First-principles data

- Bi<sub>3</sub>Cs<sub>2</sub>Tl [P6<sub>3</sub>/mmc, No. 194]: r²SCAN+rVV10 density 7.81 g/cm3, decomposition energy (negative if stable) -26 meV/atom, cohesion energy 2.34 eV/atom, DOS(E<sub>F</sub>) 0.32 per eV per atom
- Fe2CoPt [P4/mmm]: r2SCAN meta-GGA density 11.76 g/cm3, decomposition energy (negative if stable) 76 meV/atom, cohesion energy 5.14 eV/atom, DOS(E<sub>F</sub>) 0.68 per eV per atom